ScZr2Cu3 (Cmmm)
functional: DFT-r2SCAN
nearest-neighbour bond length d(Zr–Cu): 2.74 angstrom
nearest-neighbour bond length d(Sc–Cu): 2.75 angstrom

rhombohedral Sr2Ca17 (R-3m)
functional: DFT-r2SCAN
shortest Ca–Ca distance: 3.68 angstrom
nearest-neighbour bond length d(Sr–Ca): 4.40 angstrom

NaUO3Cl (P21/m)
functional: r2SCAN+rVV10
nearest-neighbour bond length d(U–O): 1.82 angstrom
nearest-neighbour bond length d(Na–O): 2.44 angstrom
nearest-neighbour bond length d(Na–Cl): 2.85 angstrom

monoclinic Yb(OH)2Cl (P21/m)
functional: r2SCAN+rVV10
nearest-neighbour bond length d(O–H): 0.97 angstrom
nearest-neighbour bond length d(Yb–O): 2.28 angstrom
nearest-neighbour bond length d(H–Cl): 2.46 angstrom

rhombohedral Ca4MgNb3N8 (R-3m)
functional: DFT-r2SCAN
nearest-neighbour bond length d(Nb–N): 2.14 angstrom
nearest-neighbour bond length d(Mg–N): 2.24 angstrom
nearest-neighbour bond length d(Ca–N): 2.38 angstrom

rhombohedral Tl3In3SnI8 (R-3m)
functional: r2SCAN+rVV10
nearest-neighbour bond length d(Sn–I): 3.22 angstrom
nearest-neighbour bond length d(In–I): 3.43 angstrom
nearest-neighbour bond length d(Tl–I): 3.46 angstrom

orthorhombic EuAu2 (Imma)
functional: DFT-r2SCAN
shortest Au–Au distance: 2.75 angstrom
nearest-neighbour bond length d(Eu–Au): 3.25 angstrom

triclinic C10H9NO3S (P-1)
functional: r2SCAN+rVV10
nearest-neighbour bond length d(C–H): 1.08 angstrom
nearest-neighbour bond length d(C–O): 1.21 angstrom
shortest C–C distance: 1.33 angstrom
nearest-neighbour bond length d(C–N): 1.39 angstrom
nearest-neighbour bond length d(O–S): 1.44 angstrom